* Na₃ErCl₆ (No. 14): r²SCAN+rVV10 volume of the conventional unit cell 479.8 Å³, number of formula units Z 2
* CrCoNi₃ (No. 8): HSE12s (remark: doubtful) volume of the conventional unit cell 137.1 Å³, number of atoms in the cell 10
* Ni₅V₂O₈F₄ (No. 2): r²SCAN+rVV10 volume of the conventional unit cell 204.1 Å³, number of formula units Z 1
* Ca₂RhH₆ (No. 99): r²SCAN volume of the conventional unit cell (Z = 2) 188.8 Å³
* PdSn6 (P4/mmm): GGA-PBEsol volume of the conventional unit cell (7 atoms) 173.4 Å³
* YSiTe₃ (No. 148): r²SCAN+rVV10 volume of the conventional unit cell (hexagonal axes, 30 atoms) 993.6 Å³, volume per atom 33.12 Å³
* Ba₂PdTe (No. 74): GGA-PBEsol volume of the conventional unit cell (32 atoms) 1208 Å³
* alpha-zirconium tungstate: BLYP volume of the conventional unit cell (Z = 4) 820.2 Å³
* Ge₃Te₂Se (No. 164): HSE06+D3 volume of the conventional unit cell 141.9 Å³, number of atoms in the cell 6
* Co₃Pd (No. 71): GGA-PBEsol volume of the conventional unit cell (8 atoms) 92.80 Å³
* MgY4ScOs2 (R-3m): SevenNet-l3i5 (machine-learned potential) volume of the conventional unit cell (hexagonal axes, Z = 3) 545.5 Å³
* CS2 (Pa-3): HSE06+D3 volume of the conventional unit cell 368.3 Å³, number of formula units Z 4, volume per atom 30.69 Å³